r2SCAN+rVV10 run on AsISr₂ (#166) finished: total spin moment = 0.00 μB/formula unit
LDA+U+SOC run on Ruddlesden–Popper F₄K₂Ni (remark: not the ground state) finished: total spin moment = 1.99 μB/formula unit
r2SCAN run on Fe₃In₂N₂Ni₃ (#166) finished: total spin moment = 2.10 μB/formula unit
r2SCAN run on AlEuGe (#187) (remark: another spin order may be lower) finished: total spin moment = 7.20 μB/formula unit